Computed values

| Formula | Symmetry | Case | Functional | Result |
|---|---|---|---|---|
| ZrIrCoAl | F-43m | +2.4% biaxial strain in the (001) plane | PBEsol+DMFT | electronic specific heat coefficient C_el/T 17.240 mJ/(mol K²) |
| Ca2AgAu3Ga4 | P-4m2 | - | r2SCAN | energy above the hull (EAH) 15 meV per atom; atomisation energy per atom 3.41 eV atom⁻¹; electronic DOS g(E_F) 0.39 per eV per atom; unenhanced Sommerfeld coefficient γ 9.3 mJ/(mol K²); density 8.68 g cm⁻³; spin-orbit-corrected formation energy per atom -0.563 eV atom⁻¹ |